First-principles data

Pd16B3 (C2/c), (001) surface by DFT-r2SCAN => adsorption energy of the undissociated H2O molecule with the r²SCAN meta-GGA -0.55 eV